DFT results

r2SCAN with spin–orbit coupling run on CuAlGeSe4 (I-4), holes (remark: The undoped crystal's own electrons and holes change the coefficient by 10 μV/K or more up to 10¹⁸ per cm³ at 900 K, and the second set's often at heavier doping and lower temperature too. Those values hang on the gap, and on giving electrons and holes the same relaxation time. r2SCAN usually makes a gap too narrow. HSE06 gives these bands a gap of 1.95 eV) finished: Seebeck coefficient S at T = 300 K and doping concentration 1e+18 cm⁻³ = 588 uV/K, Seebeck coefficient S at T = 300 K and doping concentration 1e+19 cm⁻³ = 396 uV/K, Seebeck coefficient S at T = 300 K and doping concentration 1e+20 cm⁻³ = 233 uV/K, Seebeck coefficient S at T = 300 K and doping concentration 1e+21 cm⁻³ = 111 uV/K